Simulation summary

When Nb2SC MAX phase is calculated with AM05, the volume of the conventional unit cell (8 atoms) is 107.9 Å³.

When Sc2Te2S [P2_1/m, no. 11] is calculated with r²SCAN+rVV10, the unit cell volume is 263.1 Å³ and the number of formula units Z is 2.

When Pt3W [C2/m, no. 12] is calculated with r2SCAN meta-GGA, the cell volume V (16 atoms) is 243.7 Å³ and the volume per atom is 15.23 Å³.

We ran r2SCAN meta-GGA on Pd3FeSb2 [P-6m2, no. 187] and found that its conventional cell volume (Z = 1) is 102.0 Å³.

When thenardite (sodium sulfate) is calculated with DFT (PBE), the unit cell volume is 734.4 Å³ and the number of formula units Z is 8.

We ran r²SCAN+U on VRuAlO5 [Cc, no. 9] and found that its unit cell volume (Z = 4) is 316.2 Å³.

When MnPbAgLiCl6 [R3, no. 146] is calculated with PET-OMat-S (machine-learned potential), the cell volume (hexagonal axes) is 770.6 Å³, the number of atoms in the cell is 30 and the volume per atom is 25.69 Å³.

We ran vdW-DF2 on GaRh3 [Pm-3m, no. 221] and found that its cell volume is 62.63 Å³ and its number of atoms in the cell is 4.

When ZrTi2NiPd3As4 [Pm] is calculated with r2SCAN meta-GGA, the unit cell volume is 182.8 Å³ and the number of formula units Z is 1.

When CdPb3S4 [C2/m, no. 12] is calculated with HSE06 hybrid DFT, the unit-cell volume (Z = 2) is 400.4 Å³ and the volume per atom is 25.02 Å³.

When LaGdSi4 [I-4m2, no. 119] is calculated with MACE-MPA-0 (machine-learned potential), the cell volume V is 244.2 Å³, the number of formula units Z is 2 and the volume per atom is 20.35 Å³.

When Sn4AuCs3 [Imm2, no. 44] is calculated with r2SCAN meta-GGA, the volume of the conventional unit cell (16 atoms) is 714.4 Å³.